Calculated properties

Formula, Symmetry, Functional, Remark, Onset of direct absorption at 1 per μm [eV], Computed onset above band gap [eV], Onset of direct absorption at 10 per μm [eV], Direct absorption at 589 nm [per μm], Efficiency of an ideal solar cell 0.5 μm thick by direct absorption [%]
hexagonal LaNdH2I4, P-6m2, r²SCAN+rVV10 shifted to the HSE06 gap, 4f levels left out, 4.05, 0.28, 4.29, 0.00, 0.1
orthorhombic C7H18N2, Cmc21, r²SCAN+rVV10 shifted to the HSE06 gap, -, 6.46, 0.33, 7.46, 0.00, 0.0
tetragonal AlTaO4 (aluminium tantalate), I41md, r²SCAN shifted to the HSE06 gap, -, 5.12, 0.81, 5.63, 0.00, 0.0
triclinic MgMn2(PO4)2, P-1, r²SCAN+U shifted to the HSE06 gap, -, 6.08, 1.12, 7.24, 0.00, 0.0